{"formula": "RbAlF4 (rubidium tetrafluoroaluminate)", "sg": "P4/mmm", "case": "mobile electrons", "xc": "HSE06 + SOC", "maximum PF/τ at 300 K [×10¹⁰ W/(m K² s)]": 3.0, "maximum PF/τ at 600 K [×10¹⁰ W/(m K² s)]": 8.3, "maximum PF/τ at 900 K [×10¹⁰ W/(m K² s)]": 15}
{"formula": "cubic aluminium fluoride", "case": "mobile electrons", "xc": "HSE06 + SOC", "maximum PF/τ at 300 K [×10¹⁰ W/(m K² s)]": 3.1, "maximum PF/τ at 600 K [×10¹⁰ W/(m K² s)]": 8.8, "maximum PF/τ at 900 K [×10¹⁰ W/(m K² s)]": 16}
{"formula": "PrP (praseodymium phosphide)", "sg": "Fm-3m", "case": "mobile electrons", "xc": "DFT-HSE06", "maximum PF/τ at 300 K [×10¹⁰ W/(m K² s)]": 3.1, "maximum PF/τ at 600 K [×10¹⁰ W/(m K² s)]": 12, "maximum PF/τ at 900 K [×10¹⁰ W/(m K² s)]": 24}
{"formula": "AuGa5Te8", "sg": "C2", "case": "mobile electrons", "xc": "r2SCAN + SOC", "remark": "The undoped crystal's own electrons and holes change the coefficient by 10 μV/K or more up to 10¹⁸ per cm³ at 300 K, up to 10¹⁹ at 600 K and up to 10¹⁹ at 900 K, and the second set's often at heavier doping and lower temperature too. Those values hang on the gap, and on giving electrons and holes the same relaxation time. r2SCAN usually makes a gap too narrow. HSE06 gives these bands a gap of 0.44 eV", "maximum PF/τ at 300 K [×10¹⁰ W/(m K² s)]": 3.3, "maximum PF/τ at 600 K [×10¹⁰ W/(m K² s)]": 11, "maximum PF/τ at 900 K [×10¹⁰ W/(m K² s)]": 19}
{"formula": "Ba4Bi2O", "sg": "I4/mmm", "case": "mobile electrons", "xc": "HSE06 + SOC", "maximum PF/τ at 300 K [×10¹⁰ W/(m K² s)]": 2.2, "maximum PF/τ at 600 K [×10¹⁰ W/(m K² s)]": 6.9}
{"formula": "CdZn2S3", "sg": "Cc", "case": "mobile electrons", "xc": "r2SCAN + SOC", "maximum PF/τ at 300 K [×10¹⁰ W/(m K² s)]": 1.7, "maximum PF/τ at 600 K [×10¹⁰ W/(m K² s)]": 4.7, "maximum PF/τ at 900 K [×10¹⁰ W/(m K² s)]": 8.4}
{"formula": "GaZr2(PO4)3", "sg": "R-3c", "case": "electrons", "xc": "r2SCAN + SOC", "remark": "The electrons are so heavy that they may hop rather than move in bands, which the calculation assumes", "maximum PF/τ at 300 K [×10¹⁰ W/(m K² s)]": 7.7, "maximum PF/τ at 600 K [×10¹⁰ W/(m K² s)]": 7.9, "maximum PF/τ at 900 K [×10¹⁰ W/(m K² s)]": 8.4}
{"formula": "Ru2Ge3", "sg": "P-4c2", "case": "hole-type charge carriers", "xc": "HSE06 + SOC", "maximum PF/τ at 300 K [×10¹⁰ W/(m K² s)]": 2.5, "maximum PF/τ at 600 K [×10¹⁰ W/(m K² s)]": 6.6, "maximum PF/τ at 900 K [×10¹⁰ W/(m K² s)]": 11}
{"formula": "SrGa2S4", "sg": "Cccm", "case": "holes", "xc": "r2SCAN + SOC", "maximum PF/τ at 300 K [×10¹⁰ W/(m K² s)]": 19, "maximum PF/τ at 600 K [×10¹⁰ W/(m K² s)]": 36, "maximum PF/τ at 900 K [×10¹⁰ W/(m K² s)]": 49}
{"formula": "SrCa(O2)2", "sg": "C2", "case": "holes", "xc": "r2SCAN + SOC", "(PF/τ)_max (300 K, abs(S) ≥ 100 μV/K) [×10¹⁰ W/(m K² s)]": 9.3}
{"formula": "Bi2GeTe4", "sg": "R-3m", "case": "mobile electrons", "xc": "r2SCAN + SOC", "remark": "The undoped crystal's own electrons and holes change the coefficient by 10 μV/K or more up to 10¹⁸ per cm³ at 300 K, up to 10¹⁹ at 600 K and up to 10²⁰ at 900 K, and the second set's often at heavier doping and lower temperature too. Those values, of which some even have their sign reversed, hang on the gap, and on giving electrons and holes the same relaxation time. r2SCAN usually makes a gap too narrow. HSE06 gives these bands a gap of 0.07 eV", "maximum PF/τ at 300 K [×10¹⁰ W/(m K² s)]": 3.2, "maximum PF/τ at 600 K [×10¹⁰ W/(m K² s)]": 24, "maximum PF/τ at 900 K [×10¹⁰ W/(m K² s)]": 52}
{"formula": "Sr2Pt3O8", "sg": "C2/m", "case": "hole-type charge carriers", "xc": "r2SCAN + SOC", "remark": "The undoped crystal's own electrons and holes change the coefficient by 10 μV/K or more up to 10¹⁸ per cm³ at 900 K, and the second set's often at heavier doping and lower temperature too. Those values hang on the gap, and on giving electrons and holes the same relaxation time. r2SCAN usually makes a gap too narrow. HSE06 gives these bands a gap of 2.90 eV", "maximum PF/τ at 300 K [×10¹⁰ W/(m K² s)]": 8.8, "maximum PF/τ at 600 K [×10¹⁰ W/(m K² s)]": 12, "maximum PF/τ at 900 K [×10¹⁰ W/(m K² s)]": 12}
{"formula": "ZrP2O7", "sg": "Pnnm", "case": "electrons", "xc": "HSE06 + SOC", "(PF/τ)_max (300 K, abs(S) ≥ 100 μV/K) [×10¹⁰ W/(m K² s)]": 3.7}
{"formula": "AgP3S6", "sg": "P2/c", "case": "hole-type charge carriers", "xc": "HSE06 + SOC", "maximum PF/τ at 300 K [×10¹⁰ W/(m K² s)]": 17, "maximum PF/τ at 600 K [×10¹⁰ W/(m K² s)]": 29, "maximum PF/τ at 900 K [×10¹⁰ W/(m K² s)]": 32}
{"formula": "Sr3AgSbO6", "sg": "R-3c", "case": "hole-type charge carriers", "xc": "r2SCAN + SOC", "remark": "The holes are so heavy that they may hop rather than move in bands, which the calculation assumes", "maximum PF/τ at 300 K [×10¹⁰ W/(m K² s)]": 12, "maximum PF/τ at 600 K [×10¹⁰ W/(m K² s)]": 13, "maximum PF/τ at 900 K [×10¹⁰ W/(m K² s)]": 12}
{"formula": "Hf2ZrPd4Sb4", "sg": "I-42m", "case": "mobile electrons", "xc": "r2SCAN + SOC", "remark": "The undoped crystal's own electrons and holes change the coefficient by 10 μV/K or more up to 10¹⁹ per cm³ at 900 K, and the second set's often at heavier doping and lower temperature too. Those values hang on the gap, and on giving electrons and holes the same relaxation time. HSE06 gives these bands a gap of 0.93 eV", "maximum PF/τ at 300 K [×10¹⁰ W/(m K² s)]": 18, "maximum PF/τ at 600 K [×10¹⁰ W/(m K² s)]": 51, "maximum PF/τ at 900 K [×10¹⁰ W/(m K² s)]": 81}
{"formula": "CdAs2 (cadmium diarsenide)", "sg": "I4_122", "case": "hole-type charge carriers", "xc": "r2SCAN + SOC", "remark": "The undoped crystal's own electrons and holes change the coefficient by 10 μV/K or more up to 10¹⁸ per cm³ at 600 K and up to 10¹⁹ at 900 K, and the second set's often at heavier doping and lower temperature too. Those values, of which some even have their sign reversed, hang on the gap, and on giving electrons and holes the same relaxation time. r2SCAN usually makes a gap too narrow. HSE06 gives these bands a gap of 0.93 eV", "maximum PF/τ at 300 K [×10¹⁰ W/(m K² s)]": 12, "maximum PF/τ at 600 K [×10¹⁰ W/(m K² s)]": 32, "maximum PF/τ at 900 K [×10¹⁰ W/(m K² s)]": 51}
{"formula": "LuSBr", "sg": "Pmmn", "case": "hole-type charge carriers", "xc": "HSE06 + SOC", "maximum PF/τ at 300 K [×10¹⁰ W/(m K² s)]": 4.9, "maximum PF/τ at 600 K [×10¹⁰ W/(m K² s)]": 16, "maximum PF/τ at 900 K [×10¹⁰ W/(m K² s)]": 29}
{"formula": "Cd4Te3Se", "sg": "P-43m", "case": "hole-type charge carriers", "xc": "r2SCAN + SOC", "remark": "The undoped crystal's own electrons and holes change the coefficient by 10 μV/K or more up to 10¹⁸ per cm³ at 900 K, and the second set's often at heavier doping and lower temperature too. Those values hang on the gap, and on giving electrons and holes the same relaxation time. r2SCAN usually makes a gap too narrow. HSE06 gives these bands a gap of 1.17 eV", "maximum PF/τ at 300 K [×10¹⁰ W/(m K² s)]": 5.9, "maximum PF/τ at 600 K [×10¹⁰ W/(m K² s)]": 17, "maximum PF/τ at 900 K [×10¹⁰ W/(m K² s)]": 33}
{"formula": "GaAlTe3", "sg": "Cc", "case": "mobile electrons", "xc": "r2SCAN + SOC", "remark": "The undoped crystal's own electrons and holes change the coefficient by 10 μV/K or more up to 10¹⁸ per cm³ at 900 K, and the second set's often at heavier doping and lower temperature too. Those values hang on the gap, and on giving electrons and holes the same relaxation time. r2SCAN usually makes a gap too narrow. HSE06 gives these bands a gap of 1.23 eV", "maximum PF/τ at 300 K [×10¹⁰ W/(m K² s)]": 4.3, "maximum PF/τ at 600 K [×10¹⁰ W/(m K² s)]": 15, "maximum PF/τ at 900 K [×10¹⁰ W/(m K² s)]": 31}
{"formula": "double perovskite Sr2LuNbO6", "case": "mobile electrons", "xc": "r2SCAN + SOC", "maximum PF/τ at 300 K [×10¹⁰ W/(m K² s)]": 25, "maximum PF/τ at 600 K [×10¹⁰ W/(m K² s)]": 54, "maximum PF/τ at 900 K [×10¹⁰ W/(m K² s)]": 75}
{"formula": "alpha-Na2MgPb", "case": "mobile electrons", "xc": "HSE06 + SOC", "(PF/τ)_max (900 K, abs(S) ≥ 100 μV/K) [×10¹⁰ W/(m K² s)]": 55}
{"formula": "Sr4PdO6", "sg": "R-3c", "case": "mobile electrons", "xc": "r2SCAN + SOC", "maximum PF/τ at 300 K [×10¹⁰ W/(m K² s)]": 19, "maximum PF/τ at 600 K [×10¹⁰ W/(m K² s)]": 26, "maximum PF/τ at 900 K [×10¹⁰ W/(m K² s)]": 26}
{"formula": "trigonal K3ErV2O8", "case": "mobile electrons", "xc": "r2SCAN + SOC", "maximum PF/τ at 300 K [×10¹⁰ W/(m K² s)]": 9.4, "maximum PF/τ at 600 K [×10¹⁰ W/(m K² s)]": 21, "maximum PF/τ at 900 K [×10¹⁰ W/(m K² s)]": 27}
{"formula": "Si2Te", "sg": "Cmcm", "case": "mobile electrons", "xc": "HSE06 + SOC", "maximum PF/τ at 300 K [×10¹⁰ W/(m K² s)]": 12, "maximum PF/τ at 600 K [×10¹⁰ W/(m K² s)]": 37, "maximum PF/τ at 900 K [×10¹⁰ W/(m K² s)]": 70}
{"formula": "ZrSe5", "sg": "Cmcm", "case": "mobile electrons", "xc": "r2SCAN + SOC", "remark": "The undoped crystal's own electrons and holes change the coefficient by 10 μV/K or more up to 10¹⁸ per cm³ at 300 K, up to 10¹⁹ at 600 K and up to 10²⁰ at 900 K, and the second set's often at heavier doping and lower temperature too. Those values hang on the gap, and on giving electrons and holes the same relaxation time. r2SCAN usually makes a gap too narrow. HSE06 gives these bands a gap of 0.19 eV", "maximum PF/τ at 300 K [×10¹⁰ W/(m K² s)]": 18, "maximum PF/τ at 600 K [×10¹⁰ W/(m K² s)]": 46, "maximum PF/τ at 900 K [×10¹⁰ W/(m K² s)]": 69}
{"formula": "SrMg5Bi4", "sg": "P-3m1", "case": "hole-type charge carriers", "xc": "HSE06 + SOC", "maximum PF/τ at 600 K [×10¹⁰ W/(m K² s)]": 8.7, "maximum PF/τ at 900 K [×10¹⁰ W/(m K² s)]": 13}
{"formula": "GaGeAsSe", "sg": "P3m1", "case": "hole-type charge carriers", "xc": "r2SCAN + SOC", "remark": "The undoped crystal's own electrons and holes change the coefficient by 10 μV/K or more up to 10¹⁸ per cm³ at 900 K, and the second set's often at heavier doping and lower temperature too. Those values hang on the gap, and on giving electrons and holes the same relaxation time. r2SCAN usually makes a gap too narrow. HSE06 gives these bands a gap of 1.10 eV", "maximum PF/τ at 300 K [×10¹⁰ W/(m K² s)]": 4.7, "maximum PF/τ at 600 K [×10¹⁰ W/(m K² s)]": 12, "maximum PF/τ at 900 K [×10¹⁰ W/(m K² s)]": 21}
{"formula": "BaTiGe2O7", "sg": "C2", "case": "mobile electrons", "xc": "r2SCAN + SOC", "remark": "The electrons are so heavy that they may hop rather than move in bands, which the calculation assumes", "maximum PF/τ at 300 K [×10¹⁰ W/(m K² s)]": 9.8, "maximum PF/τ at 600 K [×10¹⁰ W/(m K² s)]": 6.6, "maximum PF/τ at 900 K [×10¹⁰ W/(m K² s)]": 4.9}
{"formula": "SrYCuSe3", "sg": "Cmcm", "case": "hole-type charge carriers", "xc": "r2SCAN + SOC", "(PF/τ)_max (300 K, abs(S) ≥ 100 μV/K) [×10¹⁰ W/(m K² s)]": 6.1}
{"formula": "Lu2(CN2)3 (lutetium carbodiimide)", "sg": "R-3c", "case": "mobile electrons", "xc": "r2SCAN + SOC", "maximum PF/τ at 300 K [×10¹⁰ W/(m K² s)]": 19, "maximum PF/τ at 600 K [×10¹⁰ W/(m K² s)]": 24, "maximum PF/τ at 900 K [×10¹⁰ W/(m K² s)]": 28}
{"formula": "Zn2MoO4(SeO3)", "sg": "P2_1", "case": "mobile electrons", "xc": "HSE06 + SOC", "maximum PF/τ at 300 K [×10¹⁰ W/(m K² s)]": 8.6, "maximum PF/τ at 600 K [×10¹⁰ W/(m K² s)]": 14, "maximum PF/τ at 900 K [×10¹⁰ W/(m K² s)]": 14}